Computed values

| Compound | Space group | System | Functional | Remark | Result |
|---|---|---|---|---|---|
| HgKCsF6 | P3m1, trigonal | - | DFT-r2SCAN | - | main component Vzz of the EFG tensor at Cs 0.50 ×10²¹ V/m²; asymmetry parameter η of the Cs EFG tensor 0.05; magnitude of e²qQ/h at the Cs site 0.041 MHz; max. NQR freq. (Cs) 0.009 MHz; main component Vzz of the EFG tensor at K -0.53 ×10²¹ V/m²; asymmetry parameter η of the K EFG tensor 0.02 |
| U2Tl3NaTe6 | C2/m, monoclinic | - | r²SCAN+rVV10 | - | formation energy per atom -0.8 eV/atom |
| sinoite (Si2N2O) | - | F–N complex (FO–NO) | PBE0 | F_O–N_O(-2) has rearranged away from the named sites | trap level Et − Ev (0/-2) 4.82 eV |
| AgYSe2 | C2/m, monoclinic | - | DFT (LDA) | - | harmonic mean of the directional hole effective masses 0.326 m_0 |
| Cu2GaAlO4 | P-3m1 | +0.8% biaxial strain in the (0001) plane | revTPSS | - | strain energy Es 0.863 meV atom⁻¹; average in-plane stress (σxx + σyy)/2 (tensile > 0) 2.438 GPa |
| KPuO2 | P63/mmc | - | r²SCAN shifted to the HSE06 gap | - | refractive index in the long-wavelength limit 2.20; optical permittivity ε_opt 4.83; refractive index at a wavelength of 589 nm 2.78; optical anisotropy Δn in the long-wavelength limit 0.391; birefringence value (Δn) at λ = 589 nm 1.439; absorption threshold for vertical transitions at α = 1 μm⁻¹ 1.63 eV |
| amorphous Fe0.73B0.2Ni0.07 | - | - | DFT-r2SCAN | a learned potential made the glass; this method failed its lab check | κph at 300 K 0.94 W/m·K |
| Al2CaO4 | P21/m, monoclinic | antisite Al on the Ca sublattice (AlCa) | r²SCAN with HSE06 band edges | - | trap level Et − Ev (+1/0) 4.89 eV; trap depth Ec − Et (+1/0) 2.00 eV; trap level Et − Ev (0/-1) 5.35 eV; trap depth Ec − Et (0/-1) 1.53 eV; trap level Et − Ev (-1/-2) 6.56 eV; trap depth Ec − Et (-1/-2) 0.33 eV |
| FeMn | Pm-3m, cubic | - | DFT-PBEsol | - | theoretical density 8.620 g/cc; mean NN distance 2.402 Å; lattice parameter a 2.774 Å; shortest distance between iron and a neighbouring atom 2.402 Å |
| Sn3Rh2NiSc3 | P-62m, hexagonal | - | DFT-r2SCAN | - | DOS(EF) (with SOC) 0.27 per eV per atom |
| Ag2Y8Cd5Mg | I4/mmm, tetragonal | - | DFT-r2SCAN | - | N(E) within ~0.4 eV of EF 0.769 states/eV per atom; energy relative to the composition-weighted average of Mg3Y4Ag and Cd3Y4Ag in their P4/mmm forms -1.114 meV atom⁻¹ |
| ordered W0.5Mo0.5Pd2 | P4/mmm, tetragonal | - | PBEsol+SOC | - | N(E) within ~0.2 eV of EF 0.761 states/eV per atom |
| Sc21CsTe32 | C2/m, monoclinic | - | r²SCAN+rVV10 | - | ⟨γ⟩_Wulff 0.19 J/m2; percentage area of the main crystallographic form in the equilibrium habit 72 %; equilibrium morphology flatness 5.4; equilibrium crystal shape (ECS) elongation 1.15; E_form (5 nm NP) -1.298 eV/atom |
| RuAgF7 | P21/c, monoclinic | - | r²SCAN+rVV10 | - | highest spin moment in any atom-centred sphere 1.54 μ_B; total energy of the lowest non-AM ordering minus that of the lowest AM ordering -2.3 meV per magnetic atom |
| HgAg2SiSe2S2 | Fmm2, orthorhombic | - | r²SCAN + spin-orbit coupling | The undoped crystal's own electrons and holes change the coefficient by 10 μV/K or more up to 10¹⁸ per cm³ at 600 K and up to 10¹⁹ at 900 K, and the second set's often at heavier doping and lower temperature too. Those values, of which some even have their sign reversed, hang on the gap, and on giving electrons and holes the same relaxation time. r2SCAN usually makes a gap too narrow. HSE06 gives these bands a gap of 1.08 eV | undoped electrical conductivity over relaxation time at 300 K 0.00029 ×10¹⁸ per Ω m s; undoped electrical conductivity over relaxation time at 600 K 0.061 ×10¹⁸ per Ω m s; undoped electrical conductivity over relaxation time at 900 K 0.45 ×10¹⁸ per Ω m s |
| Mo3Ti5N4 | Pmm2, orthorhombic | neutral Ti vacancy (VTi) (site 2 of 5), 24-atom cell, from the pure elements | r²SCAN+SOC | doubtful: it includes the strain energy of another functional's geometry | defect formation enthalpy ΔHf 3.4 eV |